* Cs2ZnGe3S8 (space group P21/c): BLYP lattice parameter a 7.525 Å, length of lattice vector b 17.699 Å, c 16.510 Å, lattice angle β 119.46 °
* B5AlN4P2 (space group R3): r2SCAN lattice parameter a 4.948 Å, c 15.20 Å, mass per unit volume 3.076 g cm⁻³, average distance from each atom to its closest neighbor 1.623 Å
* ordered SrHf0.5Ti0.5Se3 (space group P4mm), under 1.5 GPa pressure: r2SCAN lattice parameter a 5.066 Å, c 10.18 Å, mass per unit volume 5.563 g cm⁻³, average distance from each atom to its closest neighbor 2.669 Å, distance from hafnium to the closest atom in its first coordination shell 2.482 Å, distance from Hf to its farthest first-shell neighbor 2.725 Å
* HfZr2Pt4Sb4 (space group Fmm2), Cu substituting for Pt, 1 in 12: r2SCAN lattice parameter a 8.982 Å, length of lattice vector b 8.990 Å, c 12.53 Å, avg. dopant–NN distance (7 neighbors) 2.692 Å, relative change in volume per atom -0.563 %
* ordered NbAs0.5P0.5 (space group C2), Nb-site Hf (site 5 of 5), on 1 of 16 sublattice sites: r2SCAN lattice parameter a 10.77 Å, length of lattice vector b 11.67 Å, c 4.818 Å, avg. dopant–NN distance (6 neighbors) 2.624 Å, relative change in volume per atom 0.833 %
* SnPb4S2Te3 (space group I4mm), (001) plane strained biaxially by +1.6%: HSE06 lattice parameter a 4.528 Å, c 31.47 Å, mass per unit volume 7.178 g cm⁻³, average distance from each atom to its closest neighbor 2.951 Å, distance from tellurium to the closest atom in its first coordination shell 3.080 Å, distance from Te to its farthest first-shell neighbor 3.611 Å
* intermetallic CoFe (space group Cmme): PBEsol lattice parameter a 2.774 Å, length of lattice vector b 3.959 Å, c 7.902 Å, mass per unit volume 8.784 g cm⁻³, average distance from each atom to its closest neighbor 2.405 Å, distance from iron to the closest atom in its first coordination shell 2.405 Å [experiment: CoFe (phase not stated): density = 8.3 g/cm³ (Permendur, nominal 50% Co)]
* neptunium nickel silicide NpNi2Si2 (space group I4/mmm): PBEsol lattice parameter a 3.868 Å, mass per unit volume 9.479 g cm⁻³, average distance from each atom to its closest neighbor 2.424 Å, distance from silicon to the closest atom in its first coordination shell 2.284 Å, distance from Si to its farthest first-shell neighbor 2.377 Å [experiment: a = 3.935, c = 9.466 Å (ThCr2Si2 type)]
* intermetallic TiPd (space group P4/mmm): r2SCAN (remark: doubtful: the cell's symmetry or starting geometry may have kept it from a lower structure) lattice parameter a 3.346 Å, c 2.797 Å
* ordered Cs2AuSb0.5P0.5 (space group Amm2): r2SCAN lattice parameter a 7.037 Å, length of lattice vector b 11.38 Å, c 7.784 Å, mass per unit volume 5.747 g cm⁻³, average distance from each atom to its closest neighbor 3.068 Å
* HfCu2 (space group I4/mmm): r2SCAN lattice parameter a 3.255 Å, c 8.371 Å, mass per unit volume 11.44 g cm⁻³, average distance from each atom to its closest neighbor 2.628 Å, closest atom–atom distance 2.595 Å
* Pb3Sn2S3Se2 (space group Cm): PBEsol lattice parameter a 7.246 Å, length of lattice vector b 4.185 Å, c 17.26 Å, mass per unit volume 7.136 g cm⁻³, average distance from each atom to its closest neighbor 2.919 Å, average bond length from Se to its 6 closest atoms 3.002 Å
* intermetallic ScTaNi4Ga2 (space group P-6m2): r2SCAN lattice parameter a 4.015 Å, c 7.890 Å, mass per unit volume 9.048 g cm⁻³, average distance from each atom to its closest neighbor 2.462 Å
* In2Ga5P6As (space group P1), Al substituting for In (next to 2 As and 2 P), 1 in 4: r2SCAN lattice parameter a 3.939 Å, length of lattice vector b 8.833 Å, c 9.669 Å, avg. dopant–NN distance (4 neighbors) 2.404 Å, relative change in volume per atom -1.591 %
* ordered MgSnSe1.5Te0.5 (space group Cm), (100) plane strained biaxially by -2%: r2SCAN lattice parameter a 13.93 Å, length of lattice vector b 4.054 Å, c 7.242 Å, mass per unit volume 5.361 g cm⁻³, average distance from each atom to its closest neighbor 2.814 Å, distance from tin to the closest atom in its first coordination shell 2.908 Å
* tetragonal BaO2 (space group I4/mmm): r²SCAN+D3 lattice parameter a 3.797 Å, c 6.828 Å [experiment: a = 5.384 Å (CaC2 type, larger face-centred tetragonal cell)]